TaNb$_2$Si$_2$ (space group P4/mbm) by TM → N(E) within ~0.4 eV of E$_F$ 0.548 states/eV per atom
TiW$_3$ (space group Cmcm) by r²SCAN → formation energy from the elements 0.0 eV per atom
Li$_6$LaAs$_3$ (space group R$\bar{3}$m), temperature: 900, bands: hse06, carriers: electrons, doping: 19 by strained cells' stresses (r2SCAN) → longitudinal modulus used as AMSET input 102 GPa
GdY$_3$C$_8$ (space group Immm) by GGA-PBEsol → mass density 5.299 g/cm^3, mean NN distance 1.678 angstrom, lattice parameter a 5.140 angstrom, b-axis lattice constant 6.166 angstrom, c 10.28 angstrom, mean interatomic distance between yttrium and its 10 nearest neighbouring atoms 2.606 angstrom
MnZr4S8 (space group R-3m) by r²SCAN → Mn 3d projected DOS at the Fermi level (states/eV per Mn atom) 0.17, Zr 4d projected DOS at the Fermi level (states/eV per Zr atom) 0.74, S 3p projected DOS at the Fermi level (states/eV per S atom) 0.088
AgSbH2F8 (space group P-1) by r2SCAN+rVV10 → average net Bader charge per Ag atom 0.85 e, average net Bader charge per Sb atom 3.40 e, average net Bader charge per H atom 0.76 e, average net Bader charge per F atom -0.72 e
MoPt$_2$SiGe$_2$(110) slab (space group Pmc2$_1$), 9.9 Å slab by rVV10 → WF 4.8 eV
K$_4$Ru(NO$_2$)$_6$(10$\bar{1}$4) slab (space group R$\bar{3}$), O-terminated, with O, K (out of KN), N (out of KN), O and K beneath by r²SCAN → surface energy γ 0.2 J m⁻²